At the vdW-DF-cx level, rhombohedral HfNb₂TiSi₄ (R3m, rhombohedral) shows a conventional cell volume (hexagonal axes) of 413.4 Å³ and a number of atoms in the cell of 24.
According to PBEsol, CoNi2In3 (P-3m1) has a conventional cell volume of 88.89 Å³ and a number of formula units Z of 1.